DFT results

crystal & symmetry & case & measured & functional & remark & result \\
\hline
orthorhombic Sc-Fe-Ru-In compound Sc2FeRuIn2 & Amm2 & - & - & r²SCAN+rVV10 & doubtful: the gap is so narrow that the bands may be inverted & m_h* (harmonic average over directions) 0.350 m0 \\
Pd8Au2Te & C2/m & - & - & PET-MAD-S 1.6 (machine-learned potential) & - & cell volume per atom 16.0 Å³/atom \\
trigonal Tl6O2Se & P31m & - & - & r²SCAN+rVV10 & - & electron eff. mass (ab plane) 0.31 m0; c-axis electron effective mass 0.54 m0 \\
tetragonal Li2TlAsS4 & I-42m & - & - & HSE & - & cell volume per atom 22.8 Å³/atom \\
tetragonal Ni12Sn3As (nickel tin arsenide) & P4/mmm & - & - & r²SCAN & - & ratio of absorption cross-section to particle volume for a small sphere suspended in water at wavelengths of 400 to 700 nm 21 μm²/μm³; ratio of absorption cross-section to particle volume for a small sphere suspended in water at wavelengths of 700 to 1350 nm 2.7 μm²/μm³ \\
CsCuS & Cmcm & - & - & AM05 & doubtful & m_h* (harmonic average over directions) 1.160 m0 \\
triclinic C24H10F10Hg & P-1 & - & - & r²SCAN+rVV10 & - & m_h* (11° from b) 23 m0 \\
K2AgYI6 & R3 & - & - & GW (G0W0 from r²SCAN) & - & computed E_g^dir 4.808 eV \\
monoclinic Sc6Ge2SbTe3 & C2/m & - & - & r²SCAN & - & computed band gap with SOC 0.00 eV \\
hexagonal Zr6InSb2 (zirconium indium antimonide) & P-62m & - & - & r²SCAN & - & unscreened plasma frequency 2.18 eV; √⟨v_F²⟩ 3.73 ×10⁵ m/s; figure of merit ρ_0λ 39.5 ×10⁻¹⁶ Ω m²; lowest free-carrier plasma energy 1.52 eV; plasma frequency along the direction where it is highest 3.11 eV; ρ × λ (best axis) 20.0 ×10⁻¹⁶ Ω m² \\
orthorhombic Mg6Pd5As (magnesium palladium arsenide) & Immm & - & - & r²SCAN & - & imaginary dielectric function ε_2 (interband only) at 3 eV 7.5; imaginary dielectric function ε_2 (interband only) at 5 eV 4.5 \\
Ti3AlC2 MAX phase & - & - & a = 3.075, c = 18.578 Å (312 MAX phase) & HSE06+D3 & - & unit-cell edge length a 3.016 Å; lattice constant c 18.243 Å \\
orthorhombic La2Au5Si3 (lanthanum gold silicide) & Ibam & - & - & r²SCAN & - & unscreened plasma frequency 3.45 eV; √⟨v_F²⟩ 4.84 ×10⁵ m/s; figure of merit ρ_0λ 21.1 ×10⁻¹⁶ Ω m²; lowest free-carrier plasma energy 3.36 eV; plasma frequency along the direction where it is highest 3.55 eV; ρ × λ (best axis) 20.3 ×10⁻¹⁶ Ω m² \\
ZnSc2S4 thiospinel & - & native Sc interstitial & - & HSE & further charges may be stable & charge-state transition level (2+/3+) referenced to the VBM 1.25 eV; charge-state transition level (2+/3+) under the CBM 0.32 eV; charge-state transition level (1+/2+) referenced to the VBM 1.53 eV; charge-state transition level (1+/2+) under the CBM 0.04 eV; charge-state transition level (0/1+) referenced to the VBM 1.55 eV; charge-state transition level (0/1+) under the CBM 0.02 eV \\
monoclinic SrPb2O2Se & P2_1/m & at T = 300 K & - & r²SCAN & - & median speed of heat-carrying phonons along the lowest-κ direction 0.84 km/s; κ-weighted median phonon lifetime for transport along the least conductive direction 9.6 ps \\
rhombohedral Li2InBiBr6 (lithium indium bismuth bromide) & R-3 & - & - & optB86b-vdW & doubtful: it includes the strain energy of another functional's geometry & formation energy per atom -1.29 eV per atom \\
cubic Sc6Sn2B (scandium tin boride) & Fm-3m & - & - & r²SCAN & - & scandium 3d density of states at the Fermi energy per eV per scandium atom 0.78; tin 5s density of states at the Fermi energy per eV per tin atom 0.004; tin 5p density of states at the Fermi energy per eV per tin atom 0.11; boron 2p density of states at the Fermi energy per eV per boron atom 0.068 \\
HfZr2GeO8 & C2/m & - & - & PBE0 & - & computed energy band gap 4.60 eV \\
monoclinic Ba6TeSe2S3 & C2/m & - & - & r²SCAN+rVV10 & - & root-mean-square displacement of Ba along one axis at 298 K 0.103 Å; root-mean-square displacement of Te along one axis at 298 K 0.102 Å; root-mean-square displacement of Se along one axis at 298 K 0.107 Å; root-mean-square displacement of S along one axis at 298 K 0.108 Å \\
orthorhombic ZnPbHg2SeTe3 & Pmm2 & - & - & MACE-MPA-0 (machine-learned potential) & - & formation energy per atom -0.26 eV per atom \\
orthorhombic ZnGeN2 & - & - & band gap 3.4 eV (direct) & evGW0 from r²SCAN & - & smallest direct gap from eigenvalue self-consistent GW0 3.72 eV \\
monoclinic Sc2CrF8 (scandium chromium fluoride) & C2/m & - & - & HSE & - & computed energy band gap 3.76 eV \\
RbAgSe & P63/mmc & - & - & HSE & - & formation energy per atom -0.80 eV per atom \\
rhombohedral CaFe2O(BO3)2 & R32 & - & - & r²SCAN+U & - & Weiss temperature -680 K \\
monoclinic ZrSe2S & P2_1/m & carriers: both & - & HSE06 with spin-orbit coupling where it matters, averaged at 300 K, over all directions & - & ⟨m_h*⟩ (HSE06) 1.31 m0 \\
tetragonal Ca-Au-Ag-Ga compound Ca2Au4AgGa3 & P-4m2 & neutral Ca vacancy, 30 atoms per supercell, pure elements as reference & - & r²SCAN & - & E_f 3.18 eV \\
zinkosite (ZnSO4) & - & (100) face, O-terminated, with S and 3 O beneath & - & r²SCAN & - & position of filled surface states above the valence band edge 0.84 eV; E_CBM − E_SS (lowest unoccupied surface state) 0.15 eV; average surface stress (f_xx + f_yy)/2 (positive in tension) 0.4 N/m \\
monoclinic Li31MnO8SeCl15 & Cm & - & - & r²SCAN & - & largest local moment 3.92 μ_B; μ_0M 0.00 T; energy by which FM order is favored over the best competing order -1 meV per magnetic atom \\
monoclinic LiAcTeO5 & C2/c & - & - & r²SCAN + spin-orbit coupling & - & spin splitting ΔE_VB 0.00 meV; valence-band linear Rashba/Dresselhaus spin-splitting coefficient 0.00 eV Å; spin splitting of the conduction band 0.00 meV; SOC-induced spin-splitting parameter α (conduction band) 0.00 eV Å \\
Sr2Zn2In3 & Cmcm & - & - & r²SCAN & - & density of states at the Fermi energy 0.53 per eV per atom \\
monoclinic Ta2MoO6 (tantalum molybdenum oxide) & C2/m & (110) face, O-terminated, with O and Ta beneath, from the bulk band edges & - & HSE & - & surface ionization potential (IP) 4.47 eV \\
tetragonal Ba-La-Ag compound Ba2LaAg & P4mm & - & - & r²SCAN & - & density of states at the Fermi energy 0.85 per eV per atom \\